First-principles data

According to r2SCAN, RbNpSbO6 (space group Imma, No. 74) has an E_hull of 0.0 meV atom⁻¹, a cohesion energy of 5.08 eV atom⁻¹, a density ρ of 5.90 g/cm3 and a formation energy with SOC of -2.369 eV atom⁻¹.
According to r2SCAN+rVV10, Ca6S5 (space group C2/m) has an E_hull of 44 meV atom⁻¹, a cohesion energy of 4.82 eV atom⁻¹ and a density ρ of 2.45 g/cm3.
According to r2SCAN+rVV10, RbAgHgCl4 (space group P21/m) has an E_hull of 57 meV atom⁻¹, a cohesion energy of 2.62 eV atom⁻¹, a density ρ of 4.59 g/cm3 and a formation energy with SOC of -1.186 eV atom⁻¹.
At the r2SCAN level, Ca4MnN4 (space group Pnma) shows an E_hull of 66 meV atom⁻¹, a cohesion energy of 4.38 eV atom⁻¹ and a density ρ of 3.08 g/cm3.
At the r2SCAN level, Na4Al3Ge3O12I (space group P-43n, No. 218) shows an E_hull of 0.0 meV atom⁻¹, a cohesion energy of 5.07 eV atom⁻¹, a density ρ of 3.05 g/cm3 and a formation energy with SOC of -2.370 eV atom⁻¹.
At the r2SCAN+rVV10 level, C16H10N4O4PbS2 (space group P2/c) shows an E_hull of 180 meV atom⁻¹, a cohesion energy of 5.30 eV atom⁻¹, a density ρ of 2.49 g/cm3 and a formation energy with SOC of -0.254 eV atom⁻¹.
At the r2SCAN+rVV10 level, C26H18I2N2Pd (space group P-1, No. 2) shows an E_hull of 184 meV atom⁻¹, a cohesion energy of 5.30 eV atom⁻¹, a density ρ of 2.15 g/cm3 and a formation energy with SOC of -0.003 eV atom⁻¹.
At the r2SCAN+rVV10 level, CsRb3Ag2Sb2 (space group Pm, No. 6) shows an E_hull of 5 meV atom⁻¹, a cohesion energy of 2.37 eV atom⁻¹, a density ρ of 4.65 g/cm3 and a formation energy with SOC of -0.473 eV atom⁻¹.
At the r2SCAN+U level, Cs2NpO2F4 (space group C2/m) shows an E_hull of 0.0 meV atom⁻¹ and a density ρ of 5.55 g/cm3.
At the r2SCAN+rVV10 level, Cs2ClF (space group R-3m) shows an E_hull of 43 meV atom⁻¹, a cohesion energy of 3.53 eV atom⁻¹ and a density ρ of 4.05 g/cm3.
At the r2SCAN+U+rVV10 level, RbCuAuBr6 (space group P1) shows an E_hull of 72 meV atom⁻¹, a density ρ of 4.84 g/cm3 and a formation energy with SOC of -0.648 eV atom⁻¹.
According to r2SCAN+rVV10, C8H4ClNO2Te (space group P21/c, No. 14) has an E_hull of 429 meV atom⁻¹, a cohesion energy of 5.08 eV atom⁻¹, a density ρ of 2.43 g/cm3 and a formation energy with SOC of -0.063 eV atom⁻¹.